r2SCAN run on SmSF (P4/nmm) finished: electron density of states mass = 0.44 m_e, effective density of conduction states at 300 K = 7.3e+18 per cm³, distance to the next conduction band = 1.69 eV, hole mass = 0.64 m_e, hole density of states mass = 1.8 m_e, effective density of valence states at 300 K = 6.3e+19 per cm³
r2SCAN+rVV10 run on Rb2SnBr5Cl (#107) finished: electron density of states mass = 0.36 m_e, effective density of conduction states at 300 K = 5.3e+18 per cm³, distance to the next conduction band = 3.66 eV, hole mass = 1.4 m_e, hole density of states mass = 2.8 m_e, effective density of valence states at 300 K = 1.2e+20 per cm³
r2SCAN+rVV10 run on CsZrSe2F (#11) finished: electron density of states mass = 3.6 m_e, effective density of conduction states at 300 K = 1.7e+20 per cm³, distance to the next conduction band = 0.21 eV, hole mass = 0.51 m_e, hole density of states mass = 2.0 m_e, effective density of valence states at 300 K = 7e+19 per cm³
r2SCAN run on Na2S2O6·2H2O (#62) finished: electron density of states mass = 3.2 m_e, effective density of conduction states at 300 K = 1.4e+20 per cm³, distance to the next conduction band = 0.00 eV, hole mass = 21 m_e, hole density of states mass = 17 m_e, effective density of valence states at 300 K = 1.8e+21 per cm³
r2SCAN+U run on PbNi(SeO3)2 (#36) finished: electron density of states mass = 6.6 m_e, effective density of conduction states at 300 K = 4.3e+20 per cm³, distance to the next conduction band of its spin = 0.00 eV, hole mass = 11 m_e, hole density of states mass = 12 m_e, effective density of valence states at 300 K = 1e+21 per cm³
r2SCAN run on Zn3TeO6 (C2/c) finished: electron density of states mass = 0.28 m_e, effective density of conduction states at 300 K = 3.7e+18 per cm³, distance to the next conduction band = 2.42 eV, hole mass = 2.3 m_e, hole density of states mass = 2.9 m_e, effective density of valence states at 300 K = 1.3e+20 per cm³
r2SCAN+rVV10 run on C3H6N2O4 (#14) finished: electron density of states mass = 12 m_e, effective density of conduction states at 300 K = 1e+21 per cm³, distance to the next conduction band = 0.00 eV, hole mass = 22 m_e, hole density of states mass = 18 m_e, effective density of valence states at 300 K = 1.9e+21 per cm³
r2SCAN run on CuTaF6 (#148) finished: electron density of states mass = 12 m_e, effective density of conduction states at 300 K = 1e+21 per cm³, distance to the next conduction band = 0.03 eV, hole mass = 6.6 m_e, hole density of states mass = 26 m_e, effective density of valence states at 300 K = 3.3e+21 per cm³